Within HSE06 + SOC, In₀.₈₁₂₅Al₀.₁₈₇₅As₀.₃₁₂₅P₀.₆₈₇₅/InP (substrate: InP(001)) is found to have a band offset CBM(InP) − CBM(In₀.₈₁₂₅Al₀.₁₈₇₅As₀.₃₁₂₅P₀.₆₈₇₅) of -0.100 eV, a band offset VBM(In₀.₈₁₂₅Al₀.₁₈₇₅As₀.₃₁₂₅P₀.₆₈₇₅) − VBM(InP) of 0.071 eV, a calculated band gap of In₀.₈₁₂₅Al₀.₁₈₇₅As₀.₃₁₂₅P₀.₆₈₇₅ of 1.413 eV and a calculated band gap of InP of 1.384 eV.
InAs₀.₃₁₂₅Sb₀.₆₈₇₅/In₀.₄₃₇₅Al₀.₅₆₂₅Sb (substrate: AlSb(110)) was studied in HSE06 + SOC, where its band offset CBM(In₀.₄₃₇₅Al₀.₅₆₂₅Sb) − CBM(InAs₀.₃₁₂₅Sb₀.₆₈₇₅) equals 0.819 eV and its calculated band gap of In₀.₄₃₇₅Al₀.₅₆₂₅Sb equals 1.020 eV.
Zn0.5625Cd0.4375Se/MgSe0.75Te0.25 on Zn0.625Cd0.375Se(001) was studied in HSE06 + SOC, where its band offset CBM(MgSe₀.₇₅Te₀.₂₅) − CBM(Zn₀.₅₆₂₅Cd₀.₄₃₇₅Se) equals 0.908 eV, its band offset VBM(Zn₀.₅₆₂₅Cd₀.₄₃₇₅Se) − VBM(MgSe₀.₇₅Te₀.₂₅) equals 0.0613 eV, its calculated band gap of Zn₀.₅₆₂₅Cd₀.₄₃₇₅Se equals 1.80 eV and its calculated band gap of MgSe₀.₇₅Te₀.₂₅ equals 2.77 eV.
In₀.₁₈₇₅Al₀.₈₁₂₅As/Si₀.₀₉₃₇₅Ge₀.₉₀₆₂₅ (substrate: Ge(110)) was studied in HSE06 + SOC (remark: this method failed a lab check: barrier for electrons), where its band offset CBM(Si₀.₀₉₃₇₅Ge₀.₉₀₆₂₅) − CBM(In₀.₁₈₇₅Al₀.₈₁₂₅As) equals -0.093 eV.
Within HSE06 + SOC, In₀.₆₈₇₅Ga₀.₃₁₂₅As₀.₃₇₅P₀.₆₂₅/InP (substrate: InP(001)) is found to have a band offset CBM(InP) − CBM(In₀.₆₈₇₅Ga₀.₃₁₂₅As₀.₃₇₅P₀.₆₂₅) of 0.119 eV, a band offset VBM(In₀.₆₈₇₅Ga₀.₃₁₂₅As₀.₃₇₅P₀.₆₂₅) − VBM(InP) of 0.229 eV, a calculated band gap of In₀.₆₈₇₅Ga₀.₃₁₂₅As₀.₃₇₅P₀.₆₂₅ of 1.037 eV and a calculated band gap of InP of 1.384 eV.
Within a dielectric-dependent hybrid + SOC, YInO₃/CaSnO₃ (substrate: YInO₃(001)) (remark: this method failed a lab check: barrier for electrons) is found to have a band offset CBM(CaSnO₃) − CBM(YInO₃) of -1.168 eV.
Al0.25Ga0.75N/In0.1875Ga0.8125N on ZnO(0001) was studied in HSE06 + SOC, where its band offset CBM(In₀.₁₈₇₅Ga₀.₈₁₂₅N) − CBM(Al₀.₂₅Ga₀.₇₅N) equals -0.736 eV and its calculated band gap of Al₀.₂₅Ga₀.₇₅N equals 3.45 eV.
Within a dielectric-dependent hybrid + SOC, β-Al₀.₅In₀.₂₅Ga₁.₂₅O₃/β-Al₀.₅Ga₁.₅O₃ (substrate: β-Ga₂O₃(010)) is found to have a band offset CBM(β-Al₀.₅Ga₁.₅O₃) − CBM(β-Al₀.₅In₀.₂₅Ga₁.₂₅O₃) of 0.234 eV, a calculated band gap of β-Al₀.₅In₀.₂₅Ga₁.₂₅O₃ of 5.172 eV and a calculated band gap of β-Al₀.₅Ga₁.₅O₃ of 5.440 eV.
Si₀.₉₀₆₂₅Ge₀.₀₉₃₇₅/Si₀.₇₅Ge₀.₂₅ (substrate: Si(001)) was studied in HSE06 + SOC, where its band offset CBM(Si₀.₇₅Ge₀.₂₅) − CBM(Si₀.₉₀₆₂₅Ge₀.₀₉₃₇₅) equals 0.053 eV, its band offset VBM(Si₀.₉₀₆₂₅Ge₀.₀₉₃₇₅) − VBM(Si₀.₇₅Ge₀.₂₅) equals -0.164 eV, its calculated band gap of Si₀.₉₀₆₂₅Ge₀.₀₉₃₇₅ equals 1.046 eV and its calculated band gap of Si₀.₇₅Ge₀.₂₅ equals 0.935 eV.
GaAs0.125Sb0.875/InAs on In0.75Al0.25As(110) was studied in HSE06 + SOC, where its band offset CBM(InAs) − CBM(GaAs₀.₁₂₅Sb₀.₈₇₅) equals -0.828 eV, its band offset VBM(GaAs₀.₁₂₅Sb₀.₈₇₅) − VBM(InAs) equals 0.547 eV, its calculated band gap of GaAs₀.₁₂₅Sb₀.₈₇₅ equals 0.642 eV and its calculated band gap of InAs equals 0.361 eV.
Si₀.₀₆₂₅Ge₀.₉₃₇₅/Si (substrate: Si(110)) was studied in HSE06 + SOC, where its band offset CBM(Si) − CBM(Si₀.₀₆₂₅Ge₀.₉₃₇₅) equals -0.139 eV, its band offset VBM(Si₀.₀₆₂₅Ge₀.₉₃₇₅) − VBM(Si) equals 1.00 eV, its calculated band gap of Si₀.₀₆₂₅Ge₀.₉₃₇₅ equals 0.257 eV and its calculated band gap of Si equals 1.12 eV.
YScO₃/K₀.₅Na₀.₅Ta₀.₇₅Sb₀.₂₅O₃ (substrate: GdScO₃(001)) was studied in a dielectric-dependent hybrid + SOC (remark: this method failed a lab check: barrier for electrons), where its band offset CBM(K₀.₅Na₀.₅Ta₀.₇₅Sb₀.₂₅O₃) − CBM(YScO₃) equals -2.796 eV.
Ge/Si₀.₉₃₇₅Ge₀.₀₆₂₅ (substrate: Ge(001)) was studied in HSE06 + SOC, where its band offset CBM(Si₀.₉₃₇₅Ge₀.₀₆₂₅) − CBM(Ge) equals -0.726 eV, its band offset VBM(Ge) − VBM(Si₀.₉₃₇₅Ge₀.₀₆₂₅) equals 0.479 eV, its calculated band gap of Ge equals 0.716 eV and its calculated band gap of Si₀.₉₃₇₅Ge₀.₀₆₂₅ equals 0.468 eV.
Within a dielectric-dependent hybrid + SOC, Sr₀.₅Ca₀.₅TiO₃/KTa₀.₂₅Sb₀.₇₅O₃ (substrate: KTa₀.₅Sb₀.₅O₃(001)) (remark: this method failed a lab check: barrier for electrons) is found to have a band offset CBM(KTa₀.₂₅Sb₀.₇₅O₃) − CBM(Sr₀.₅Ca₀.₅TiO₃) of -1.34 eV.
In₀.₀₆₂₅Ga₀.₉₃₇₅Sb/In₀.₃₇₅Al₀.₆₂₅As₀.₄₃₇₅Sb₀.₅₆₂₅ (substrate: GaSb(001)) was studied in HSE06 + SOC, where its band offset CBM(In₀.₃₇₅Al₀.₆₂₅As₀.₄₃₇₅Sb₀.₅₆₂₅) − CBM(In₀.₀₆₂₅Ga₀.₉₃₇₅Sb) equals 0.180 eV, its band offset VBM(In₀.₀₆₂₅Ga₀.₉₃₇₅Sb) − VBM(In₀.₃₇₅Al₀.₆₂₅As₀.₄₃₇₅Sb₀.₅₆₂₅) equals 0.526 eV, its calculated band gap of In₀.₀₆₂₅Ga₀.₉₃₇₅Sb equals 0.499 eV and its calculated band gap of In₀.₃₇₅Al₀.₆₂₅As₀.₄₃₇₅Sb₀.₅₆₂₅ equals 1.206 eV.
Within HSE06 + SOC, In₀.₂₅Al₀.₇₅As/AlP (substrate: AlAs₀.₉₃₇₅P₀.₀₆₂₅(001)) is found to have a band offset CBM(AlP) − CBM(In₀.₂₅Al₀.₇₅As) of -0.501 eV, a band offset VBM(In₀.₂₅Al₀.₇₅As) − VBM(AlP) of 0.589 eV, a calculated band gap of In₀.₂₅Al₀.₇₅As of 1.794 eV and a calculated band gap of AlP of 1.882 eV.